First-principles data

chromium gallium carbide MAX phase was studied in MS1, where its DOS near E_F (about ±0.2 eV) equals 0.589 states/eV per atom.

Within HSEsol, the (110) surface plane of WFe₂Al (P4/mmm) (12.1 Å film) is found to have a DOS near E_F (about ±0.2 eV) of 0.374 states/eV per atom.

Within PBEsol, ScIr3Al2 (P4/mmm) is found to have a DOS near E_F (about ±0.2 eV) of 0.262 states/eV per atom, a shear modulus (VRH average) of 87.62 GPa, a Young's modulus E in the Hill approximation of 232.2 GPa, an elastic stiffness c11 of 324.8 GPa, an elastic stiffness c12 of 132.9 GPa and an elastic stiffness c13 of 201.3 GPa.

Within WC, TaNi2Si2 (I4/mmm) is found to have a DOS near E_F (about ±0.2 eV) of 0.500 states/eV per atom.

Within r2SCAN, NiSb2 (Pnnm) is found to have a DOS near E_F (about ±0.2 eV) of 0.418 states/eV per atom, a shear modulus (VRH average) of 49.44 GPa, a Young's modulus E in the Hill approximation of 126.6 GPa, a ν (Hill average) of 0.281, a polycrystalline P-wave velocity of 4.523 km/s and a v_t (polycrystal) of 2.498 km/s.

VCo3 (I4/mmm) was studied in mBEEF (remark: doubtful), where its DOS near E_F (about ±0.2 eV) equals 0.601 states/eV per atom, its average Fermi velocity equals 3.646 10⁵ m/s, its spin polarisation near the Fermi level equals -40.78 % and its largest single-site spin moment (m_max) equals 1.552 μB.

Within HSE06, La₃Ge (Pm3̄m) is found to have a DOS near E_F (about ±0.2 eV) of 1.001 states/eV per atom.

Within AM05, PbZnTe₂ (R3̄m) (at 0.5 GPa) is found to have a DOS near E_F (about ±0.2 eV) of 0.201 states/eV per atom and an average Fermi velocity of 5.552 10⁵ m/s.

TaTiN₂ (Pmma) (on the lattice of TaMoN2) was studied in optB86b-vdW, where its DOS near E_F (about ±0.2 eV) equals 0.470 states/eV per atom.

HfMoN (P4/nmm) was studied in r2SCAN, where its DOS near E_F (about ±0.2 eV) equals 0.361 states/eV per atom.

Within PBEsol, the (100) surface of YTi2Co2 (I4/mmm) (16.4 Å film) is found to have a DOS near E_F (about ±0.2 eV) of 1.015 states/eV per atom.

RhPdO2 (R-3m) was studied in vdW-DF-cx, where its DOS near E_F (about ±0.2 eV) equals 0.182 states/eV per atom and its average Fermi velocity equals 4.841 10⁵ m/s.

La₂Pt₄InSi₃ (P4̄m2) (+1% biaxial strain in the (001) plane) was studied in PBEsol, where its DOS near E_F (about ±0.2 eV) equals 0.506 states/eV per atom, its E_strain equals 1.877 meV atom⁻¹ and its average in-plane normal stress (+ tensile, − compressive) equals 1.492 GPa.

Within HSE06, the (100) surface plane of Ti₄Mo (I4/m) (3.6 Å film) is found to have a DOS near E_F (about ±0.2 eV) of 1.050 states/eV per atom.

Within rev-vdW-DF2, MgScPt (Cmcm) (-4.5% biaxial strain in the (001) plane) is found to have a DOS near E_F (about ±0.2 eV) of 0.623 states/eV per atom, an E_strain of 42.97 meV atom⁻¹ and an average in-plane normal stress (+ tensile, − compressive) of -8.616 GPa.

Within r2SCAN, HfZrZnIn (I4/mmm) (at 15 GPa) is found to have a DOS near E_F (about ±0.2 eV) of 0.704 states/eV per atom.